Computed values

Calculations on a Mg-for-Cu substitution in tetragonal AlHg2CuSe4 in I-4, No. 82 with HSE06 hybrid DFT yield a (+1/0) defect level above the top of the valence band of 0.87 eV and a donor ionization energy (+1/0) of 0.00 eV.

With HSE06 hybrid DFT, we obtain for a Hf self-interstitial in ordered Hf0.5Zr0.5O2 in Cmmm, No. 65 a (+4/+3) defect level above the top of the valence band of 3.94 eV, a (+4/+3) defect level below the bottom of the conduction band of 1.36 eV, a (+3/+2) defect level above the top of the valence band of 3.95 eV, a (+3/+2) defect level below the bottom of the conduction band of 1.36 eV, a (+2/0) defect level above the top of the valence band of 4.70 eV and a (+2/0) defect level below the bottom of the conduction band of 0.60 eV.

Calculations on a vacancy on the N sublattice in monoclinic C12H10CdN2O8 in P2/c, No. 13 with HSE06 hybrid DFT yield a (+1/0) defect level above the top of the valence band of 1.81 eV, a donor ionization energy (+1/0) of 1.72 eV, an acceptor ionization energy (0/-1) of 3.11 eV and a (0/-1) defect level below the bottom of the conduction band of 0.42 eV.

Calculations on a F-for-S substitution in rhombohedral HfS2 in R-3m, No. 166 (site 6c at 0 0 0.21) with r²SCAN+rVV10 with HSE06 band edges yield a (+1/0) defect level above the top of the valence band of 1.80 eV and a donor ionization energy (+1/0) of 0.02 eV.

With r²SCAN+rVV10 with HSE06 band edges, we obtain for a vacancy on the Te sublattice in orthorhombic Cs2Te3 in Cmc21, No. 36 (site 8b at 0.25 0.33 0.85) a (+2/+1) defect level above the top of the valence band of 0.27 eV, a (+2/+1) defect level below the bottom of the conduction band of 0.89 eV, a (+1/0) defect level above the top of the valence band of 0.41 eV and a donor ionization energy (+1/0) of 0.75 eV.

With DD-RSH-CAM, we obtain for a K-for-Ba substitution in rhombohedral BaSb2B2O7 in R32, No. 155 (remark: further charges may be stable) an acceptor ionization energy (0/-1) of 0.61 eV and a (0/-1) defect level below the bottom of the conduction band of 3.92 eV.

Calculations on a Se-on-Si antisite in monoclinic SiSe2 in P21/c, No. 14 (site 4e at 0.34 0.15 0.72) with r²SCAN+rVV10 with HSE06 band edges yield a (+2/+1) defect level above the top of the valence band of 0.31 eV, a (+2/+1) defect level below the bottom of the conduction band of 2.78 eV, a (+1/0) defect level above the top of the valence band of 0.47 eV, a donor ionization energy (+1/0) of 2.62 eV, an acceptor ionization energy (0/-1) of 1.99 eV and a (0/-1) defect level below the bottom of the conduction band of 1.10 eV.

Calculations on a Cd-on-Cu antisite in orthorhombic CdCu2GeSe4 in Pmn21, No. 31 with HSE06 hybrid DFT yield a (+1/0) defect level above the top of the valence band of 0.94 eV and a donor ionization energy (+1/0) of 0.00 eV.